Simulation summary

α-quartz silica, Si vacancy adjacent to an O vacancy / PBE0 (remark: v_O–v_Si(-4) may not be converged; v_Si(-4) may not be converged) / binding energy (positive if they attract) (v_O(0) + v_Si(-4) → v_O–v_Si(-4)) 1.01 eV
In4GeSb2Se (space group #121) / PET-MAD-S 1.6 (machine-learned potential) / formation energy -0.26 eV per atom
monoclinic hafnium oxide (space group #14), Zr substituting for Hf adjacent to F substituting for O / HSE06 / binding energy (positive if they attract) (F_O(+1) + Zr_Hf(0) → F_O–Zr_Hf(+1)) 0.02 eV / binding energy (positive if they attract) (F_O(0) + Zr_Hf(0) → F_O–Zr_Hf(0)) 0.35 eV / binding energy (positive if they attract) (F_O(0) + Zr_Hf(-1) → F_O–Zr_Hf(-1)) 0.32 eV
MgTi2S4 (space group #5) / HSE06 / sizes of the largest moments within atomic spheres (Ti) 0.84 μB
Mo2Fe (space group #140) / r2SCAN / states at the Fermi level 1.08 per eV per atom
Th2WSiN6 (space group #148) / r2SCAN / density 10.97 g/cm³ / energy above competing phases 148 meV/atom / cohesive energy 6.65 eV/atom
Sc2PdGe(331) surface (space group #225) / r2SCAN / surface energy 1.23 J/m²
CsH4I3 (space group #12) / r²SCAN+rVV10 / hole mass (at 17° from [101]) 0.70 m_e / hole mass (along b) 1.5 m_e / hole mass (at 24° from c) 11 m_e
NaInTe2 (space group P-4m2) / PBEsol / bulk modulus 25 GPa
AgTaS3(011) surface (space group #63), terminated by S over S / r2SCAN / tensile surface stress averaged over directions 1.6 N/m
pyrite-type MgTe2 (space group Pa-3), I on Te's site, in the growth that favours it most / r²SCAN+rVV10 with HSE06 band edges / formation energy with Fermi level in mid gap 1.25 eV
InGa3Se4 (space group #186) / r²SCAN+rVV10 / electrons per atom (filled shells, In 5s) 1.1 / band centre from the valence band top (filled shells, In 5s) -5.84 eV / electrons per atom (filled shells, In 5p) 1.7 / electrons per atom (filled shells, Ga 4s) 1.1 / band centre from the valence band top (filled shells, Ga 4s) -6.79 eV / electrons per atom (filled shells, Ga 4p) 1.8